Calculated properties

formula	space group	functional	result
LiEu2Fe2N3	C2/c	DFT-r2SCAN	energy above hull 0.0 meV/atom; cohesive energy 4.49 eV/atom; states at Fermi level 0.18 per eV per atom; unenhanced Sommerfeld coefficient 3.44 mJ/(mol K²); density 6.76 g/cm³
InPdTi2	#123	DFT-r2SCAN	energy above hull 11 meV/atom; cohesive energy 4.38 eV/atom; states at Fermi level 0.66 per eV per atom; unenhanced Sommerfeld coefficient 6.20 mJ/(mol K²); density 7.63 g/cm³
PdRh3Sr2Sb4	#115	DFT-r2SCAN	energy above hull 10 meV/atom; cohesive energy 4.21 eV/atom; states at Fermi level 0.51 per eV per atom; unenhanced Sommerfeld coefficient 12.0 mJ/(mol K²); density 7.98 g/cm³; formation energy with spin-orbit coupling -0.789 eV/atom
La5GeTe4	I4/m	r2SCAN+rVV10	energy above hull 7 meV/atom; cohesive energy 5.26 eV/atom; states at Fermi level 0.53 per eV per atom; unenhanced Sommerfeld coefficient 12.5 mJ/(mol K²); density 6.39 g/cm³; formation energy with spin-orbit coupling -1.730 eV/atom